DFT results

Compound & Symmetry & Case & Method & Remark & Largest ratio of power factor to scattering time at 300 K with a thermopower of at least 100 μV/K in magnitude [×10¹⁰ W/(m K² s)] \\
\hline
orthorhombic CuRhSnS4 & Imma, No. 74 & p-type carriers & r²SCAN+SOC & The undoped crystal's own electrons and holes change the coefficient by 10 μV/K or more up to 10¹⁸ per cm³ at 600 K and up to 10¹⁹ at 900 K, and the second set's often at heavier doping and lower temperature too. Those values, of which some even have their sign reversed, hang on the gap, and on giving electrons and holes the same relaxation time. r2SCAN usually makes a gap too narrow. HSE06 gives these bands a gap of 1.55 eV & 10 \\